DFT results

BLYP gives NaGaSTe (Cc) (on the lattice of AgGaSTe) a calculated energy band gap of 1.54 eV.
HSE06 gives TaTi5 (P6/mmm, hexagonal) a calculated energy band gap of 0.00 eV.
HSE06 predicts that F4GaIn (C2/c, monoclinic) has a calculated energy band gap of 3.80 eV.
DD-r²SCANH predicts that BiCa2O6Sc (Fm-3m, cubic) has a calculated energy band gap of 5.01 eV.
LDA predicts that H4IN (Imm2, orthorhombic) has a calculated energy band gap of 3.87 eV.
Experimentally, Pd0.5Co0.5 (alloy) has a band gap of 0 eV (metallic, no gap). HSEsol gives CoPd (Pnma, orthorhombic) a calculated energy band gap of 0.00 eV.
HSE06 predicts that Cl6KSnTi (C2/c, monoclinic) has a calculated energy band gap of 2.51 eV.
PBEsol gives N2NbOY (Pmc21, orthorhombic) a calculated energy band gap of 2.04 eV.
r²SCAN gives Fe2Zn (P-3m1, trigonal) a calculated energy band gap of 0.00 eV.
HSE06 predicts that ClCuO2Pb (Cmcm, orthorhombic) has a calculated energy band gap of 1.83 eV.
vdW-DF3-opt1 gives a (101)-oriented surface of CaCu2La2O6 (I4/mmm, tetragonal) (t_film = 11.1 Å) a calculated energy band gap of 0.00 eV.
WC predicts that FeCo2AlC (P4/mmm) (-1% biaxial strain in the (100) plane) has a calculated energy band gap of 0.00 eV.